Simulation summary

We ran SevenNet-l3i5 (machine-learned potential) on Pu4SeS3 (Pm-3m, No. 221) and found that its volume of the conventional unit cell is 182.7 Å³ and its number of formula units Z is 1. When the mercury cadmium telluride HgCd4Te5 (I-4, No. 82) is calculated with Stillinger-Weber (force field), the unit cell volume is 678.5 Å³ and the number of formula units Z is 2.